DFT results

At the r2SCAN with HSE06 band edges level, the C_O defect in Sr3W2O9 (C2/c) (Wyckoff position 8f (0.24, 0.43, 0.26)) shows an unpaired-spin count for q = +4 of 0.00, an unpaired-spin count for q = +2 of 0.00, an unpaired-spin count for q = +1 of 1, an unpaired-spin count for q = 0 of 0.00 and an unpaired-spin count for q = -2 of 0.00.

According to r2SCAN+rVV10 with HSE06 band edges, the F_S defect in MoSeS (P-6m2) has an unpaired-spin count for q = +1 of 0.00 and an unpaired-spin count for q = 0 of 1.

According to r2SCAN+rVV10 with HSE06 band edges, Ta on W's site in WO(P2O7) (C2/m) has an unpaired-spin count for q = +1 of 0.00, an unpaired-spin count for q = 0 of 1 and an unpaired-spin count for q = -1 of 0.00.

At the r2SCAN with HSE06 band edges level, Li on Mg's site in Mg2Zn3SeS4 (I-4m2) (remark: further charges may be stable) shows an unpaired-spin count for q = 0 of 1 and an unpaired-spin count for q = -1 of 0.00.